ordered Cd0.25Zn0.75Te0.25Se0.75 (Pm, No. 6) / rSCAN (remark: doubtful: it includes the strain energy of another functional's geometry) / energy of mixing from CdZn3Se4 and CdZn3Te4 in the Pmm2 structure: 16.12 meV/atom